| crystal | space group | method | result |
|---|---|---|---|
| LiZr2Sb3 | P-4m2 | DFT (LDA) | cell volume 131.5 Å³; number of atoms in the cell 6 |
| AuCoTe2 | P6_3/mmc | DFT (r2SCAN) | unit cell volume (Z = 2) 195.7 Å³ |